Calculated properties

- RbBe2(BO3)F2 (R-3c), holes: r2SCAN with spin–orbit coupling peak relaxation-time-normalized power factor at 300 K 14 ×10¹⁰ W/(m K² s), peak relaxation-time-normalized power factor at 600 K 21 ×10¹⁰ W/(m K² s), peak relaxation-time-normalized power factor at 900 K 24 ×10¹⁰ W/(m K² s)